DFT results

[r2SCAN with HSE06 band edges] monoclinic ordered Ga₀.₇₅Al₀.₂₅N (Pm, #6), N_{Al}: transition level above valence band (+2/+1) = 0.63 eV, transition level below conduction band (+2/+1) = 3.08 eV, transition level above valence band (+1/0) = 1.98 eV, transition level below conduction band (+1/0) = 1.73 eV, transition level above valence band (0/-1) = 2.15 eV, transition level below conduction band (0/-1) = 1.57 eV
[r2SCAN] tetragonal lanthanum silver oxysulfide (LaAgOS) (P4/nmm, #129): vibrational free energy (50 K) = 35 meV/atom, vibrational free energy (100 K) = 30 meV/atom, vibrational free energy (200 K) = 10 meV/atom, vibrational free energy (298 K) = -20 meV/atom, vibrational free energy (600 K) = -155 meV/atom, vibrational free energy (1000 K) = -393 meV/atom
[r2SCAN+rVV10] rhombohedral YSbSe₃ (R3̄, #148): electrons per atom (filled shells, Y 4d) = 1.7, electrons per atom (filled shells, Sb 5s) = 1.9, band centre from the valence band top (filled shells, Sb 5s) = -8.49 eV, electrons per atom (filled shells, Sb 5p) = 2.3, electrons per atom (filled shells, Se 4p) = 4.6, band centre from the valence band top (filled shells, Se 4p) = -2.67 eV
[r2SCAN] orthorhombic NbVO₅ (Pnma, #62): distance to the next valence band = 0.00 eV
[r2SCAN] MgAgZn (P-6m2): field gradient Vzz (Mg) = -0.25 ×10²¹ V/m², field gradient's asymmetry (Mg) = 0.00, quadrupole coupling size (Mg) = 1.20 MHz, highest NQR line (Mg) = 0.359 MHz, field gradient Vzz (Ag) = 3.25 ×10²¹ V/m², field gradient's asymmetry (Ag) = 0.00
[revTPSS] orthorhombic Pt₅Ru (Cmmm, #65) (remark: doubtful: it includes the strain energy of another functional's geometry): energy of formation = 0.0 eV/atom
[r2SCAN] tetragonal Hf₄FeCu (P4/mmm, #123): volume = 18 Å³/atom
[HSE06] cubic Mg₆Ni₁₆Si₇ (Fm3̄m, #225): computed band gap = 0.0 eV
[r2SCAN] orthorhombic LaAgSn₂ (Cmcm, #63): field gradient Vzz (La) = 1.36 ×10²¹ V/m², field gradient's asymmetry (La) = 0.60, quadrupole coupling size (La) = 6.78 MHz, highest NQR line (La) = 1.40 MHz, field gradient Vzz (Ag) = 2.24 ×10²¹ V/m², field gradient's asymmetry (Ag) = 0.39
[HSE06] rhombohedral Ni₃Te₄ (R3̄m, #166), at 10 GPa: computed band gap = 0.0 eV
[r2SCAN] monoclinic La₁₁Ni₄Ge₆ (C2/m, #12): permittivity at 633 nm (ε1) = 2.7, permittivity at 633 nm (ε2) = 18
[HSE06] pyrochlore LHO (Fd3̄m, #227), Mg_{La} (remark: further charges may be stable): transition level above valence band (+1/-1) = 0.70 eV, transition level below conduction band (+1/-1) = 5.28 eV
[r2SCAN+SOC] monoclinic Tl₃LaY₂Se₆ (C2/m, #12): valence spin splitting = 0.00 meV, valence spin splitting coefficient α = 0.00 eV Å, conduction spin splitting = 0.00 meV, conduction spin splitting coefficient α = 0.00 eV Å
[r2SCAN+U+rVV10] monoclinic Mn₂TiO₆ (C2/m, #12): field gradient Vzz (Mn) = 1.84 ×10²¹ V/m², field gradient's asymmetry (Mn) = 0.24, quadrupole coupling size (Mn) = 14.7 MHz, highest NQR line (Mn) = 4.36 MHz, field gradient Vzz (Ti) = 5.89 ×10²¹ V/m², field gradient's asymmetry (Ti) = 0.13
[r2SCAN] Ca2Al (Pnma): nearest neighbours (Ca–Al) = 3.17 Å
[r2SCAN+rVV10 shifted to the HSE06 gap] In4IBr3 (Cmmm): refractive index at 589 nm (along a) = 2.88, refractive index at 589 nm (along b) = 2.88, refractive index at 589 nm (along c) = 2.90
[r2SCAN] La2Pt4Al3Sn (P-4m2): resistivity times mean free path along worst axis = 34.2 ×10⁻¹⁶ Ω m²
[r2SCAN] orthorhombic CrFe₁₄Si (Cmmm, #65): shear modulus = 64 GPa, Young's modulus = 171 GPa
[r2SCAN] orthorhombic HoCuS₂ (Pnma, #62): bulk modulus = 80 GPa
[r2SCAN+D4] tetragonal Li₂TlPO₄ (I4̄2m, #121): lowest optical phonon at the zone centre (negative if imaginary) = 51.83 cm⁻¹, mean electronic relative permittivity = 3.472, long-wavelength refractive index (mean over directions) = 1.863, birefringence (extraordinary less ordinary index) = -0.018
[AM05] Sr2CaPd3Si6 (C2/m) (remark: doubtful: it includes the strain energy of another functional's geometry): energy of formation = -0.6 eV/atom
[r2SCAN] orthorhombic BaSrAgAu (Amm2, #38): colour CIELAB (L*) = 74, colour CIELAB (a*) = 5, colour CIELAB (b*) = -1, colour CIELAB (C*) = 5
[r2SCAN] monoclinic Sr₂DyRuO₆ (P2₁/c, #14): shear modulus = 73.2 GPa, Young's modulus = 189 GPa, Poisson ratio = 0.29, density = 6.49 g/cm³, hydrostatic bulk modulus = 152 GPa, universal anisotropy index = 0.33
[r2SCAN+U] tetragonal Na₂CaNpF₈ (I4̄m2, #119): energy of formation = -3.8 eV/atom